With HSE06, we obtain for Zn4InAs3 (R-3m, #166) a calculated band gap with SOC of 0.00 eV.
Calculations on Ca2CuAuAs2 (P-6m2, #187) with HSE06 yield a calculated band gap with SOC of 0.00 eV.
Calculations on a chemically disordered alloy of Al0.633B0.367N (P63mc, #186) with HSE06 yield a calculated band gap with SOC of 5.35 eV.
With HSE06, we obtain for LuOsPO (P4/nmm, #129) a calculated band gap with SOC of 0.00 eV.
With HSE06, we obtain for BaTe3 (Pmm2) a calculated band gap with SOC of 0.00 eV.
With HSE06, we obtain for TlBi7V8O32 (P2, #3) a calculated band gap with SOC of 2.37 eV.
With r2SCAN, we obtain for BaPt2As2 (I4/mmm, #139) a calculated band gap with SOC of 0.00 eV.
Calculations on La12Ir5Pt2 (C2/m, #12) with r2SCAN yield a calculated band gap with SOC of 0.00 eV.
With r2SCAN, we obtain for Ce2ReC2 (Pnma, #62) a calculated band gap with SOC of 0.00 eV.
Calculations on CaAgAu2Zn2 (P-3m1, #164) with r2SCAN yield a calculated band gap with SOC of 0.00 eV.
With r2SCAN, we obtain for La2PdAu3Ge4 (P4mm, #99) a calculated band gap with SOC of 0.00 eV.